CoIrPt2Cu2 [Cm] (2 + 2 superlattice) was studied in DFT (PBEsol), where its density of states within about 0.4 eV of the Fermi level equals 1.054 states/eV per atom, its spin polarisation near the Fermi level equals -30.64 % and its largest spin moment on one atom equals 1.765 μB. Within r2SCAN+U, Mn$_{4}$SrO$_{8}$ [C2/m] is found to have an electron density of states mass of 1.6 m_e, an effective density of conduction states at 300 K of 5.3e+19 per cm³, a distance to the next conduction band of its spin of 0.12 eV, a distance to the conduction bottom of the other spin of 0.63 eV, a hole mass of 1.8 m_e and a hole density of states mass of 1.5 m_e. Within r2SCAN+rVV10, ThNI [P4/nmm] is found to have a mean Bader basin volume (Th) of 20.6 Å³, a mean Bader basin volume (N) of 13.7 Å³ and a mean Bader basin volume (I) of 43.9 Å³. PtY$_{4}$SeS$_{2}$ [P2/m] was studied in r2SCAN meta-GGA, where its interband ε2 (0.5 eV) equals 45, its interband ε2 (0.75 eV) equals 32, its interband ε2 (1 eV) equals 20, its interband ε2 (1.25 eV) equals 12, its interband ε2 (1.5 eV) equals 7.6 and its interband ε2 (2 eV) equals 6.4. Co$_{15}$La$_{2}$Li$_{2}$ [R$\bar{3}$m] was studied in r2SCAN meta-GGA, where its largest atomic moment equals 1.90 μB, its magnetisation equals 1.12 T, its size of the spin polarisation at Fermi level equals 62 % and its lead of parallel spins over the best other order equals 155 meV per magnetic atom. PbZn$_{2}$AuBa [I4mm] was studied in DFT (PBEsol), where its formation energy equals -0.38 eV/atom. Within r2SCAN+SOC, CaOBr$_{2}$ [Cm] is found to have a r2SCAN gap with the coupling of 2.49 eV. Co$_{3}$LaGe$_{2}$ [P6$_{3}$/mmc] was studied in r2SCAN meta-GGA, where its nearest neighbours (Co–Ge) equals 2.37 Å, its nearest neighbours (Co–Co) equals 2.48 Å and its nearest neighbours (La–Ge) equals 3.08 Å. Ge on La's site next to interstitial O in hexagonal La2O3 [P-3m1] was studied in PBE0 (remark: the host may rearrange around Ge_La–O_i(-3)), where its binding energy (positive if they attract) (Ge_La(-1) + O_i(-2) → Ge_La–O_i(-3)) equals 0.58 eV. Ta$_{6}$CrC$_{3}$S$_{6}$ [C2/m] was studied in r2SCAN meta-GGA, where its magnetic moment equals 0.00 μB/atom. Bi$_{8}$Pt$_{3}$Ca$_{4}$ [P$\bar{4}$m2] was studied in r2SCAN+rVV10, where its electrons per atom (filled shells, Pt 5d) equals 9.2, its band centre from the Fermi level (filled shells, Pt 5d) equals -3.33 eV, its electrons per atom (filled shells, Bi 6s) equals 1.9, its band centre from the Fermi level (filled shells, Bi 6s) equals -11.01 eV, its electrons per atom (filled shells, Bi 6p) equals 3.6 and its band centre from the Fermi level (filled shells, Bi 6p) equals -2.66 eV. Bi$_{4}$Te [P3m1] was studied in r2SCAN+rVV10, where its volume equals 35.1 Å³/atom. ordered Hf$_{0.5}$Zr$_{1.5}$C [R$\bar{3}$m] was studied in r2SCAN meta-GGA, where its spin polarisation of the current, negative for the minority spin equals 0.00 %, its lowest plasma frequency of any direction equals 2.76 eV, its highest plasma frequency of any direction equals 3.07 eV, its resistivity times mean free path equals 27.4 10⁻¹⁶ Ω m², its resistivity times mean free path, along the best axis equals 24.2 10⁻¹⁶ Ω m² and its resistivity times mean free path, along the worst axis equals 29.3 10⁻¹⁶ Ω m². Within r2SCAN meta-GGA, Pb$_{2}$Sc$_{4}$N [I4/mmm] is found to have a reflectance (450 nm) of 38 %, a reflectance (550 nm) of 47 %, a reflectance (633 nm) of 52 % and a reflectance (650 nm) of 52 %. The 121Sb Mössbauer spectrum of Zr$_{5}$Si$_{3}$Sb [P6$_{3}$/mcm] was studied in r2SCAN meta-GGA, where its isomer shift against InSb (Sb) equals 0.77 mm/s, its quadrupole coupling (Sb) equals -12.02 mm/s, its field gradient Vzz (Sb) equals 27.4 ×10²¹ V/m² and its field gradient's asymmetry (Sb) equals 0.00. Sn$_{2}$Ru$_{2}$LaCa [P4mm] was studied in r2SCAN meta-GGA, where its plasma frequency equals 2.39 eV, its rms Fermi velocity equals 3.03 ×10⁵ m/s, its resistivity times mean free path equals 26.6 ×10⁻¹⁶ Ω m², its lowest plasma frequency equals 1.99 eV, its highest plasma frequency equals 2.57 eV and its resistivity times mean free path along best axis equals 23.5 ×10⁻¹⁶ Ω m². In$_{3}$AgRh$_{2}$Y$_{3}$ [P$\bar{6}$2m] was studied in r2SCAN meta-GGA, where its electrons per atom (filled shells, In 5s) equals 1.2, its band centre from the Fermi level (filled shells, In 5s) equals -5.92 eV, its electrons per atom (filled shells, In 5p) equals 2.3 and its band centre from the Fermi level (filled shells, In 5p) equals -2.44 eV. Within MACE-MPA-0 (machine-learned potential), LaInSiGe [P3m1] is found to have a transverse speed of sound in a polycrystal of 1.898 km/s and an elastic Debye temperature of 218.5 K. Within r2SCAN meta-GGA, ZnAu$_{4}$Ca [Cmcm] is found to have a mean interband ε2 from 800 to 2500 nm of 46. As measured, AlTlF4 (P4/mmm) has a density of 6.09 g/cm³ (tetragonal). AlTlF$_{4}$ [P4/mmm] was studied in r2SCAN meta-GGA, where its energy above hull equals 7 meV/atom, its cohesive energy equals 4.79 eV/atom, its density equals 6.08 g/cm³ and its formation energy with spin-orbit coupling equals -3.222 eV/atom. AgSbBr$_{4}$ [C2/c] was studied in r2SCAN+SOC, where its valence spin splitting equals 0.00 meV, its valence spin splitting coefficient α equals 0.00 eV Å, its conduction spin splitting equals 0.00 meV and its conduction spin splitting coefficient α equals 0.00 eV Å. Within PET-OMat-S (machine-learned potential), RhLa$_{3}$Te$_{2}$ [I4/mmm] is found to have an elastic constant C44 of 18.74 GPa, a Poisson's ratio (Hill average) of 0.305, a longitudinal speed of sound in a polycrystal of 3.469 km/s, a transverse speed of sound in a polycrystal of 1.838 km/s and an elastic Debye temperature of 192.3 K. NiSiB$_{2}$O$_{6}$ [R$\bar{3}$] was studied in r2SCAN+U, where its energy above hull equals 47 meV/atom and its density equals 4.20 g/cm³. Experiment gives TiN on HfO2 a Schottky barrier for electrons of 2.55 eV (film, thick HfO2 on thin SiO2, zero-field extrapolation, internal photoemission). Within r2SCAN+rVV10 with HSE06 band edges, TiN(001) on HfO$_{2}$(210) (polar orthorhombic hafnia structure) is found to have an electron barrier of 1.77 eV. Within HSE06 hybrid DFT, a substitutionally disordered alloy of Ti$_{x}$Ce$_{1-x}$O$_{2}$ (x = 0.975) [Pbca] is found to have a gaps to the conduction edge at other points (near k = (0.32, 0.04, 0)) of 4.07 eV, a gaps to the conduction edge at other points (near k = (0.47, 0.05, 0)) of 4.15 eV and a gaps to the conduction edge at other points (near k = (0.44, 0.46, 0)) of 4.19 eV. Within DFT (PBEsol), MoV$_{2}$CrN$_{4}$ [P$\bar{3}$m1] (ordered P$\bar{3}$m1 structure with 9% unlike-atom pairs) is found to have a density of states within about 0.4 eV of the Fermi level of 0.459 states/eV per atom and an energy relative to the P3m1 order with 9% unlike pairs of -0.981 meV/atom. NiCoScP$_{2}$ [I$\bar{4}$m2] was studied in r2SCAN+SOC, where its orbital moments (spins along a, Ni) equals 0.007 μB. VCu$_{3}$Te$_{2}$S$_{2}$ [Cmm2] (at T = 300 K) was studied in r2SCAN meta-GGA, where its lattice thermal conductivity (a) equals 8.5 W/(m K), its lattice thermal conductivity (b) equals 8.0 W/(m K) and its lattice thermal conductivity (c) equals 7.5 W/(m K). AlMn$_{3}$Cr$_{2}$ [P4/mmm] was studied in M06-SX, where its theoretical band gap equals 0.00 eV. Pr$_{2}$O$_{2}$S [P$\bar{3}$m1] (at T = 300 K) was studied in r2SCAN meta-GGA, where its frequency below which heat is carried (50%) equals 65 cm-1 and its frequency below which heat is carried (90%) equals 139 cm-1. Within r2SCAN+rVV10 shifted to the HSE06 gap, TlGeCl$_{3}$ [P2$_{1}$/m] is found to have a refractive index at long wavelengths of 2.05, an electronic permittivity of 4.21, a refractive index at 589 nm of 2.13, a birefringence at long wavelengths of 0.052, a birefringence at 589 nm of 0.070 and a Abbe number of 19. Experiment gives CuY2BaO5 (Pnma) a static permittivity of 9.4 (ceramic, microwave frequency). Within revPBE, CuY$_{2}$BaO$_{5}$ [Pnma] is found to have a static dielectric constant of 24.7.